the cesium hydride CsH (Cmcm) was studied in r2SCAN+rVV10, where its total spin moment equals 0.00 μB per formula unit. PdGeF8 (Imm2) was studied in r2SCAN, where its total spin moment equals 0.00 μB per formula unit.